Zr₄AsTe₅ [C2/m] / r2SCAN+rVV10 / E above hull 23 meV atom⁻¹ / E_coh per atom 5.06 eV/atom / density of states at the Fermi level 0.37 per eV per atom / unrenormalized Sommerfeld coefficient γ0 8.6 mJ/(mol K²) / D_calc 6.57 g/cm³ / SOC-corrected formation energy -1.108 eV/atom
Rh2CoAl [P3m1], (11-20) surface, 4.0 Å film / PBEsol+DMFT / electronic heat capacity coefficient 64.20 mJ/(mol K²)
ScCoGa₂ [Pnma] / DFT (r2SCAN) / E above hull 43 meV atom⁻¹ / E_coh per atom 4.09 eV/atom / density of states at the Fermi level 0.60 per eV per atom / unrenormalized Sommerfeld coefficient γ0 5.60 mJ/(mol K²) / D_calc 6.59 g/cm³
VW₃Rh₈ [C2/m] / PBEsol+DMFT / electronic heat capacity coefficient 21.92 mJ/(mol K²)
Tl2SnTeSe [P21/m] / r2SCAN+rVV10 / E above hull 20 meV atom⁻¹ / E_coh per atom 3.05 eV/atom / density of states at the Fermi level 0.04 per eV per atom / unrenormalized Sommerfeld coefficient γ0 0.50 mJ/(mol K²) / D_calc 7.46 g/cm³ / SOC-corrected formation energy -0.332 eV/atom
ZrNiAl-type LaPdSn / PBEsol+DMFT / electronic heat capacity coefficient 2.226 mJ/(mol K²)
Ag₈AlSn₂ [P1̄] / DFT (r2SCAN) / E above hull 68 meV atom⁻¹ / E_coh per atom 2.97 eV/atom / density of states at the Fermi level 0.26 per eV per atom / unrenormalized Sommerfeld coefficient γ0 6.8 mJ/(mol K²) / D_calc 9.31 g/cm³ / SOC-corrected formation energy 0.041 eV/atom
PtRh [Pmmn] / DFT (r2SCAN) / min. optical phonon freq. at Γ (imag. as negative) 94.04 1/cm / mean coefficient of linear thermal expansion at T = 300 K 8.568 ×10⁻⁶ K⁻¹ / heat-capacity-weighted average of the mode Grüneisen parameters at 300 K 2.501 / constant-pressure heat capacity (Cp) at 300 K 50.88 J/(mol K) / absolute entropy at 298.15 K 73.30 J/(mol K)
LiNiPt₂ [Cmmm] / DFT (r2SCAN) / E above hull 22 meV atom⁻¹ / E_coh per atom 4.79 eV/atom / density of states at the Fermi level 0.55 per eV per atom / unrenormalized Sommerfeld coefficient γ0 5.16 mJ/(mol K²) / D_calc 14.59 g/cm³ / SOC-corrected formation energy -0.374 eV/atom
bismuth monosulfide (BiS) [Cm] / r2SCAN+rVV10 / E above hull 116 meV atom⁻¹ / E_coh per atom 3.07 eV/atom / density of states at the Fermi level 0.05 per eV per atom / unrenormalized Sommerfeld coefficient γ0 0.24 mJ/(mol K²) / D_calc 7.30 g/cm³ / SOC-corrected formation energy -0.187 eV/atom [experiment: BiS (phase not stated): density 7.7 g/cm³]
Nb5GaSn2 [I4/mcm] / DFT (r2SCAN) / E above hull 0.0 meV atom⁻¹ / E_coh per atom 5.50 eV/atom / density of states at the Fermi level 0.55 per eV per atom / unrenormalized Sommerfeld coefficient γ0 10.40 mJ/(mol K²) / D_calc 8.73 g/cm³ / SOC-corrected formation energy -0.312 eV/atom
TeOF₂ [P2₁] / r2SCAN+rVV10 / static bulk modulus 29 GPa / B(0 K) 28 GPa / B(300 K) 24 GPa / isobaric heat capacity at 300 K 83.2 J/(mol K) / specific heat capacity at 300 K 0.457 kJ/(kg K)